Calculated properties

| Compound | Space group | Method | V/N [Å³/atom] |
|---|---|---|---|
| FeCoAl2 | P4/mmm, tetragonal | DFT (r2SCAN) | 12 |